Computed values

| Formula | Symmetry | Theory | Result |
|---|---|---|---|
| Ag5AuTe4 | C2/m, No. 12 | r2SCAN+rVV10 | cell volume V 517.6 Å³; number of atoms in the cell 20 |
| Hg2Zn3S3Te2 | Cm, No. 8 | GGA-PBEsol | cell volume V 491.9 Å³; number of formula units Z 2 |